Computed values

| formula | space group | functional | result |
|---|---|---|---|
| Ni2Fe2Hf3Si4 | Imm2 | r2SCAN meta-GGA | unit cell volume (22 atoms) 310.0 Å³ |
| WTaZr8 | P-1 | HSE06 hybrid DFT | unit cell volume 220.0 Å³; number of atoms in the cell 10; volume per atom 22.00 Å³ |
| In15LaSb16 | Cm | r²SCAN+rVV10 | unit cell volume 2248 Å³; number of atoms in the cell 64 |
| Ca2CuAsF2 | P63/mmc | r2SCAN meta-GGA | unit cell volume (Z = 2) 204.7 Å³; volume per atom 17.06 Å³ |
| ordered W0.875Mo0.125Se2 | P-6m2 | r²SCAN+rVV10 | unit cell volume 496.1 Å³; number of atoms in the cell 24 |
| Hf2SnN MAX phase | P63/mmc | DFT (PBEsol) | unit cell volume 130.3 Å³; number of atoms in the cell 8 |
| Al6Fe2Ti3Zr | R3m | PET-OMat-S (machine-learned potential) | unit cell volume (hexagonal axes) 559.6 Å³; number of formula units Z 3; volume per atom 15.54 Å³ |
| AuPd2 | I4/mmm | r2SCAN meta-GGA | unit cell volume (6 atoms) 94.56 Å³ |
| Ni6CoMn | P4/mmm | MEAM (force field) | unit cell volume 89.10 Å³; number of atoms in the cell 8 |
| NaIBr2 | P6_3/mmc | r²SCAN+D3(BJ) | unit cell volume 285.5 Å³; number of atoms in the cell 8 |
| ordered CdS0.2Se0.8 | I-4 | BEEF-vdW | unit cell volume (20 atoms) 594.3 Å³ |
| Y3ScIn4B4N12 | P3m1 | DFT (PBEsol) | unit cell volume 298.2 Å³; number of atoms in the cell 24 |
| Ca2PF | Pmmn | r2SCAN meta-GGA | unit cell volume 169.6 Å³; number of formula units Z 2 |
| LaSeH | P-6m2 | BEEF-vdW | unit cell volume 60.92 Å³; number of atoms in the cell 3 |
| Mo4C3 | R-3m | OFR2 | unit cell volume (hexagonal axes) 238.7 Å³; number of atoms in the cell 21 |
| rhombohedral elemental mercury | - | DFT (PBEsol) | unit cell volume (hexagonal axes, 3 atoms) 75.26 Å³; volume per atom 25.09 Å³ |